First-principles data

1. strontium iodate (C2/c): DFT (PBE) total spin moment 0.00 μB per formula unit
2. AuRhFe2 (I4/mmm): MS-B86bl total spin moment 6.88 μB/formula unit
3. A15 IrNb3: vdW-DF-cx magnetic moment per formula unit 0.00 μB
4. TeSeO4 (Pca21): r²SCAN+rVV10 net moment 0.00 μB/formula unit